compound, space group, functional, remark, result
Zr2Lu3YP6, Amm2, PET-OMAD-S (machine-learned potential), -, cell volume V (24 atoms) 469.5 Å³
CsB3S5, P1, hybrid DFT (HSE06), -, cell volume V 217.4 Å³; number of formula units Z 1
InGeAlTe3, P3m1, LAK, doubtful: it relaxed to a cell whose proportions differ from the given one's by over 8%, cell volume V 199.3 Å³; number of atoms in the cell 6
TaAgSe3, Pnma, r2SCAN+rVV10, -, cell volume V (20 atoms) 492.0 Å³